Computed values

[DFT-r2SCAN] O8ScV6 (I-42m): unit cell volume = 307.5 Å³, number of formula units Z = 2
[DFT-PBEsol] Sc2Ga (P63/mmc): volume of the unit cell (Z = 2) = 118.4 Å³
[DFT-HSE06] CaGe4O12Y2 (P4/nbm): cell volume V (38 atoms) = 513.0 Å³
[r2SCAN+rVV10] Bi2WY6 (P-62m): unit cell volume = 258.3 Å³, number of formula units Z = 1